Calculations on tetragonal CaSF in I4/mmm with r²SCAN yield a shear modulus G of 20.4 GPa, an E of 55.4 GPa, a transverse contraction ratio of 0.36, a density of 2.85 g/cm³, an incompressibility K of 66.2 GPa and a universal anisotropy factor A<sub>U</sub> of 8.7.